First-principles data

Compound & Symmetry & Method & Result \\
\hline
Th$_{2}$NaK$_{3}$O$_{6}$ & No. 15 & r²SCAN & zz component of the Na electric-field-gradient tensor in its principal axis system 0.77 ×10²¹ V/m²; η$_{Q}$(Na) 0.10; magnitude of e²qQ/h at the Na site 1.92 MHz; highest Na NQR frequency 0.964 MHz \\
Ru$_{6}$MnTi$_{5}$ & No. 71 & r²SCAN & zz component of the Mn electric-field-gradient tensor in its principal axis system -0.09 ×10²¹ V/m²; η$_{Q}$(Mn) 0.51; magnitude of e²qQ/h at the Mn site 0.732 MHz; highest Mn NQR frequency 0.210 MHz \\
C$_{4}$H$_{6}$ClN$_{3}$O$_{5}$ & No. 29 & r2SCAN+rVV10 & zz component of the Cl electric-field-gradient tensor in its principal axis system -0.68 ×10²¹ V/m²; η$_{Q}$(Cl) 0.77; magnitude of e²qQ/h at the Cl site 1.34 MHz; highest Cl NQR frequency 0.735 MHz \\
HfTiPdAg & P4mm & r²SCAN & zz component of the Hf electric-field-gradient tensor in its principal axis system 9.36 ×10²¹ V/m²; η$_{Q}$(Hf) 0.00; magnitude of e²qQ/h at the Hf site 763 MHz; highest Hf NQR frequency 163 MHz; zz component of the Ti electric-field-gradient tensor in its principal axis system 1.83 ×10²¹ V/m²; η$_{Q}$(Ti) 0.00 \\